When Al3RhO6 (space group R32) is calculated with r2SCAN+rVV10, the cell volume V (hexagonal axes) is 538.2 Å³ and the number of atoms in the cell is 60.
We ran HSE06 on Nb₅WMo₄ (space group P4/mmm, #123) and found that its volume of the unit cell is 164.8 Å³ and its number of atoms in the cell is 10.
We ran SevenNet-0 (machine-learned potential) on Na₂MgCdF₆ (space group R3, #146) and found that its cell volume (hexagonal axes) is 825.7 Å³ and its number of formula units Z is 6.
We ran PBEsol on Bi2Sn3P6 (space group R3m) and found that its unit-cell volume (hexagonal axes, Z = 3) is 721.3 Å³ and its volume per atom is 21.86 Å³.
When AsTaO₄ (space group Cmmm, #65) is calculated with PBEsol, the cell volume V is 144.2 Å³ and the number of formula units Z is 2.
When SnC₂N₂Se₂ (space group P1̄, #2) is calculated with rVV10, the unit cell volume is 300.1 Å³, the number of formula units Z is 2 and the volume per atom is 21.43 Å³.
When LuMgCuAs₂ (space group P3m1, #156) is calculated with HSE06, the cell volume V is 100.9 Å³ and the number of formula units Z is 1.
When WNi (space group Pmma) is calculated with PBEsol, the cell volume is 51.63 Å³ and the number of formula units Z is 2.
We ran r2SCAN on Li4Ba3SrAs4 (space group P-3m1) and found that its unit cell volume is 317.2 Å³ and its number of atoms in the cell is 12.
When HfTi₃W₄As₈ (space group Cm, #8) is calculated with PBEsol, the unit-cell volume is 531.7 Å³ and the number of formula units Z is 2.
When MgZn₂O₃ (space group P3̄m1, #164) is calculated with PBE, the volume of the unit cell is 59.84 Å³, the number of atoms in the cell is 6 and the volume per atom is 9.973 Å³.
When YCu₇O₁₂ (space group Im3̄, #204) is calculated with MACE-MPA-0 (machine-learned potential), the unit-cell volume (Z = 2) is 398.0 Å³.
When PbSi3C4 (space group P3m1) is calculated with revTPSS, the unit-cell volume is 96.92 Å³ and the number of atoms in the cell is 8.
We ran GFN1-xTB (tight binding) on MoSSe (space group P3m1) (remark: doubtful: it relaxed to a cell whose proportions differ from the given one's by over 8%) and found that its volume of the conventional unit cell (12 atoms) is 227.5 Å³.
When GeBiSbTe₄ (space group I4̄m2, #119) is calculated with SevenNet-0 (machine-learned potential), the volume of the conventional unit cell is 468.2 Å³ and the number of atoms in the cell is 14.
We ran r2SCAN on YPdGe₃ (space group P2/m, #10) and found that its volume of the unit cell is 195.5 Å³, its number of atoms in the cell is 10 and its volume per atom is 19.55 Å³.
When Gd₂TaO₅ (space group Cm, #8) is calculated with r2SCAN, the volume of the conventional unit cell (32 atoms) is 448.0 Å³.
We ran PBEsol on NbWB2 (space group P-1) (remark: doubtful: it relaxed to a cell whose proportions differ from the given one's by over 8%) and found that its unit cell volume (Z = 2) is 85.49 Å³ and its volume per atom is 10.69 Å³.
When Mg2CaBN3 (space group P63/mmc) is calculated with HSE12, the volume of the unit cell is 200.1 Å³ and the number of atoms in the cell is 14.
We ran PBEsol on HfZrSiGeO₈ (space group I4̄, #82) and found that its unit cell volume is 240.9 Å³ and its number of formula units Z is 2.
When MoFeSi (space group Pnma, #62) is calculated with r2SCAN, the cell volume V is 156.6 Å³ and the number of atoms in the cell is 12.
We ran PBEsol on TiRuPt (space group P6₃/mmc, #194) and found that its conventional cell volume (6 atoms) is 87.04 Å³ and its volume per atom is 14.51 Å³.
We ran PBEsol on InAl₂Sb₃ (space group Imm2, #44) and found that its cell volume V is 371.4 Å³ and its number of atoms in the cell is 12.
We ran EAM (force field) on CoNi (space group R-3m) (remark: doubtful: it relaxed to a cell whose proportions differ from the given one's by over 8%) and found that its cell volume (hexagonal axes, 6 atoms) is 67.47 Å³.